Simulation summary

[r2SCAN meta-GGA] trigonal CsPbGaF6 [P312]: electron density of states mass = 1.1 m_e, effective density of conduction states at 300 K = 3.1e+19 per cm³, distance to the next conduction band = 2.18 eV, hole mass = 6.7 m_e, hole density of states mass = 13 m_e, effective density of valence states at 300 K = 1.1e+21 per cm³